Compound  Symmetry  Method  RI at 589 nm (polarization ⊥ c)  Refractive index nc at 589 nm
BaZnTiSe4  #125  r2SCAN+rVV10 shifted to the HSE06 gap  2.53  2.65